Nb4Ta3Mo2 intermetallic in P-3m1, #164 by hybrid DFT (HSE06) => volume of the unit cell (9 atoms) 155.3 Å³, volume per atom 17.25 Å³
AgGaSeTe in R3m, #160 by rVV10 => volume of the conventional unit cell (hexagonal axes, Z = 6) 670.8 Å³
YRhAsO in P4/nmm, #129 by DFT (PBEsol) => unit cell volume (8 atoms) 126.5 Å³
barium yttrium zirconium oxide Ba2YZrO6 in Fm-3m, #225 by DFT (r2SCAN) => unit cell volume 642.0 Å³, number of atoms in the cell 40
TmIn3 in Pm-3m by optB86b-vdW => unit-cell volume (4 atoms) 95.56 Å³
ordered TaW0.5Mo0.5P2 in Pmm2, #25 by PET-OMAD-S (machine-learned potential) => unit-cell volume (8 atoms) 118.0 Å³
calcium lanthanum telluride CaLa2Te4 in I-42d, #122 by r2SCAN+rVV10 => cell volume V 896.8 Å³, number of formula units Z 4
WMo3 intermetallic in Cmmm, #65 by PET-OMAD-S (machine-learned potential) => unit-cell volume 123.5 Å³, number of formula units Z 2
magnesium beryllium mercury telluride MgBeHg2Te4 in I-42m, #121 by DFT (r2SCAN) => cell volume (16 atoms) 501.4 Å³
Hf2MoGe2 in P4/mbm by DFT (r2SCAN) => unit cell volume (10 atoms) 173.2 Å³, volume per atom 17.32 Å³
zinc germanium arsenide in Pbam, #55 by r2SCAN+rVV10 => volume of the unit cell 365.3 Å³, number of atoms in the cell 16
bismuth(III) selenide in C2/m, #12 by PBE+D3(BJ) => volume of the unit cell 282.3 Å³, number of formula units Z 2